Simulation summary

Q: What does r2SCAN give for Mg4Hg2Te5S (space group P1, #1)?
A: The volume of the unit cell is 388.9 Å³, the number of formula units Z is 1 and the volume per atom is 32.40 Å³.